Task: estimate the r2SCAN+rVV10 result for Rb2NaScAt6 [Fm-3m].
Answer: cell volume per atom 44.9 Å³/atom

Q: What does HSE06 give for InAl4PSb4 [R3m] (on the lattice of GaAl4PSb4)?
A: The calculated lowest direct band-gap energy E_dir is 0.376 eV.